Calculated properties

Calculations on TaCuAu2 (P4mm) with DFT (r2SCAN) yield a field gradient Vzz (Ta) of 13.1 ×10²¹ V/m², a field gradient's asymmetry (Ta) of 0.00, a quadrupole coupling size (Ta) of 1000 MHz, a highest NQR line (Ta) of 214 MHz, a field gradient Vzz (Cu) of -1.74 ×10²¹ V/m² and a field gradient's asymmetry (Cu) of 0.00. Calculations on Y2GeNbN5 (Cmc21) with HSE06 with spin–orbit coupling yield a undoped conductivity over relaxation time (a, 600 K) of 0.00018 ×10¹⁸ per Ω m s, a undoped conductivity over relaxation time (a, 900 K) of 0.012 ×10¹⁸ per Ω m s, a undoped conductivity over relaxation time (b, 600 K) of 4.3e-05 ×10¹⁸ per Ω m s, a undoped conductivity over relaxation time (b, 900 K) of 0.0028 ×10¹⁸ per Ω m s, a undoped conductivity over relaxation time (c, 600 K) of 9.2e-05 ×10¹⁸ per Ω m s and a undoped conductivity over relaxation time (c, 900 K) of 0.0057 ×10¹⁸ per Ω m s.